Calculated properties

According to r²SCAN+rVV10, AgAsS2 (P2_1/c, #14) has a m_h* along b of 0.44 m0, a c-axis hole effective mass of 0.99 m0 and an effective mass of holes normal to the (100) plane of 4.2 m0.

At the HSE06 level, a pair made of a Ga-on-Zn antisite defect and a missing In atom in InGaZnO4 (P2/m, #10) (an ordered alloy) (remark: Ga_Zn–v_In(0) can rearrange into a lower defect; Ga_Zn–v_In can rearrange into a lower defect; the host may rearrange around v_In(0)) shows a binding energy (energy cost of separating the pair) for neutral defects of 1.72 eV.

According to r²SCAN+rVV10, Pb4SeS3 (R-3m) has a computed minimum vertical gap between the valence and conduction bands of 0.57 eV and a computed band gap including spin-orbit coupling of 0.08 eV.

According to r2SCAN, Pt9ZnGa2 (P4/mmm, #123) has a plasma energy of 4.80 eV, a square root of the mean-square Fermi velocity of 4.22 ×10⁵ m/s, a ρλ of 9.78 ×10⁻¹⁶ Ω m², a lowest plasma frequency ω_p of 4.44 eV, a highest plasma frequency ω_p in any direction of 4.98 eV and a ρλ along the most favorable axis of 9.10 ×10⁻¹⁶ Ω m².

According to r²SCAN+rVV10, OsOCl4 (P2_1/c, #14) has an average Bader volume per Os atom of 13.5 Å³, an average Bader volume per O atom of 16.2 Å³ and an average Bader volume per Cl atom of 27.8 Å³.

According to Boltzmann equation in the hybrid HSE06, Al2O3 (Pbcn) has a coherence fraction κ_C/κ_L at 300 K (HSE06, BTE) of 4.27 %, a max/min LTC anisotropy at 300 K (DFT-HSE06 + BTE) of 1.20, a lattice contribution to the thermal conductivity at 300 K, minimized over direction (Boltzmann equation, HSE06 hybrid functional) of 19.51 W m⁻¹ K⁻¹, an average frequency-normalised phonon broadening at 300 K at the HSE06 level of 0.9 % and a HSE06-BTE ⟨κ_l⟩ at 300 K of 20.86 W m⁻¹ K⁻¹. When Al2O3 (alumina) is measured, the thermal conductivity is 30 W/(m K) (ceramic, 298 K).

At the r2SCAN level, BaSrCaSeO6 (F-43m, #216) shows a peak electromechanical coupling k² of the shear thickness mode of 6.9 %, a maximum effective transverse piezoelectric coefficient e_31,f of 1.08 C/m2 and a maximum energy harvesting figure of merit of 6.8 GPa.

According to r2SCAN, the Mo2RuB2 (010) surface (Pnnm, #58) (terminated by B over Ru) has a surface energy per unit area of 2.88 J/m2.

At the HSE06 level, a missing Bi atom in Bi4GeSe7 (P-3m1, #164) (site 2d at 1/3 2/3 0.15) (remark: By its imaginary polar vibration the perfect crystal would distort at 0 K, and these numbers are for the undistorted form) shows a (1+/3-) thermodynamic transition level above the valence band edge of 0.30 eV and a (1+/3-) thermodynamic transition level below the conduction band edge of 0.56 eV.

At the r2SCAN level, Ca5Ir19P12 (P-62m, #189) shows an absorption cross section per unit volume of a small sphere in water from 400 to 700 nm of 11 μm²/μm³ and an absorption cross section per unit volume of a small sphere in water from 700 to 1350 nm of 4.9 μm²/μm³.

At the r2SCAN level, NbCr3Ga2C2 (P3m1) shows a resistivity × MFP, worst axis of 227 ×10⁻¹⁶ Ω m² and a current spin polarisation P of -8 %.

According to r2SCAN, the KNbO3 (100) surface (Amm2, #38) (terminated by a half layer of KO over NbO2) has an occupied surface-state energy relative to the VBM of 0.15 eV and a mean tensile surface stress (τ_11 + τ_22)/2 of 2.7 N/m.

According to r²SCAN with HSE06 band edges, a missing P atom in ZnSnP14 (Pnma, #62) (site 8d at 0.14 0.05 0.12, in the growth that favours it most) (remark: further charges may be stable) has a midgap formation energy of 1.74 eV.

According to r2SCAN, Zn13Al16 (I-43m, #217) has an average volume per atom of 15.9 Å³ per atom.

According to r2SCAN, EuIn4 (C2/m, #12) has an imaginary part of the interband dielectric function at 0.5 eV of 76, an imaginary part of the interband dielectric function at 0.75 eV of 56, an imaginary part of the interband dielectric function at 1 eV of 51, an imaginary part of the interband dielectric function at 1.25 eV of 38, an imaginary part of the interband dielectric function at 1.5 eV of 33 and an imaginary part of the interband dielectric function at 2 eV of 31.

According to r²SCAN+rVV10, C5H8CuO5 (P2_1/c, #14) has a mean Bader effective charge Q_B of Cu of 1.27 e, a mean Bader effective charge Q_B of H of 0.19 e, a mean Bader effective charge Q_B of C of 0.68 e and a mean Bader effective charge Q_B of O of -1.23 e.

At the r²SCAN with HSE06 band edges level, the La–Si(111) interface shows a Φ_Bn of 0.13 eV and a Φ_Bp of 0.99 eV. Experimentally, La on Si has a Schottky barrier for electrons of 0.4 eV (n-type) and a Schottky barrier for holes of 0.7 eV (p-type).

According to r2SCAN, Hf2TiIrAu2Al3 (Amm2, #38) has a V_zz(Hf) of -7.97 ×10²¹ V/m², an asymmetry parameter η of the Hf EFG tensor of 0.52, a Hf NQCC (absolute value) of 649 MHz, a Hf NQR frequency ν_NQR (highest line) of 135 MHz, a V_zz(Ti) of -2.07 ×10²¹ V/m² and an asymmetry parameter η of the Ti EFG tensor of 0.60.

At the r2SCAN level, Zn substituting for Mg (site 1 of 5) in Mg12In3Bi (P4/mmm) (1 in 24) (remark: doubtful) shows a density of states within about 0.4 eV of the Fermi energy of 0.349 states/eV per atom.

According to r²SCAN+rVV10 shifted to the HSE06 gap, Ba(OH)Cl·4H2O (P-1, #2) has a refractive index in the long-wavelength limit of 1.55, an electronic contribution to the dielectric constant of 2.42, a n(589 nm) of 1.57, a zero-frequency electronic birefringence Δn(0) of 0.013, a double refraction for 589 nm light of 0.014 and an Abbe's number of 63.

At the r2SCAN level, KYS2 (P-3m1, #164) shows an E_form of -2.17 eV atom⁻¹.

According to r2SCAN, Sr2Zn3Sn (Fmmm) has a Sr 4d contribution to N(E_F) in states per eV per Sr atom of 0.67, a Zn 3d contribution to N(E_F) in states per eV per Zn atom of 0.006, a Sn 5s contribution to N(E_F) in states per eV per Sn atom of 0.019 and a Sn 5p contribution to N(E_F) in states per eV per Sn atom of 0.48.

According to r2SCAN, Ba3Ga2Al3 (P6_3/mmc, #194) has a shear elastic modulus of 23.4 GPa, a modulus of elasticity in tension of 58.3 GPa, a Poisson ratio of 0.25, a mass per unit volume of 4.66 g/cm3, an inverse volume compressibility of 38.6 GPa and a universal anisotropy index A^U of 0.24.

According to r2SCAN, CaP (P-62m, #189) has a largest linear electro-optic coefficient of 0.35 pm/V, a max. electro-optic FOM (n³r) of 5.27 pm/V and a maximum n³r/ε with ε along the applied field of 0.52 pm/V.